SrMg4Ag (010) surface [Cmcm, no. 63]; r²SCAN; γ_surf: 0.62 J/m^2
dithallium tritelluride (100) surface [C2/c, no. 15], half a plane of Te termination above Tl; r2SCAN+rVV10; γ_surf: 0.37 J/m^2
BiSnSe2Br (101) surface [C2/m, no. 12]; r2SCAN+rVV10; γ_surf: 0.27 J/m^2
CuAlGeTe4 (211) surface [I-4, no. 82]; r²SCAN; γ_surf: 0.42 J/m^2
NiPd3 (100) surface [P4/mmm, no. 123], half a plane of Pd termination above NiPd; r²SCAN; γ_surf: 1.86 J/m^2
YCuPb (10-10) surface [P63mc, no. 186], film 3.9 angstroms in thickness; HSE03 (remark: doubtful: it includes the strain energy of another functional's geometry); γ_surf: 1.15 J/m^2
Ta2CSe (0001) surface [P-3m1, no. 164]; r²SCAN; γ_surf: 0.04 J/m^2
Cu2ZnIn2S5 (510) surface [C222, no. 21]; r2SCAN+rVV10; γ_surf: 0.71 J/m^2
ZnScGaO4 [R3m], (10-11) surface; r2SCAN+rVV10; γ_surf: 1.39 J/m^2
CuAu-ordered silver indium diselenide (001) surface; r²SCAN (remark: may be polar); γ_surf: 0.91 J/m^2
K2HgSnTe4 [I-42m], (100) surface; r2SCAN+rVV10; γ_surf: 0.31 J/m^2
In4SbTe3 (100) surface [I4/mmm, no. 139], film 9.2 angstroms in thickness; r2SCAN+SOC (remark: doubtful: it includes the strain energy of another functional's geometry); γ_surf: 0.27 J/m^2